PdCuPO [P4/nmm] / DFT-HSE06 / atomic volume: 16 A^3/atom
Mg2Au6Sn [C2/m] / DFT-r2SCAN (remark: elastically unstable) / C44: -2.7 GPa / C55: 35.2 GPa / C66: -17.0 GPa / C15: -5.7 GPa / C25: -13.7 GPa / C35: -6.6 GPa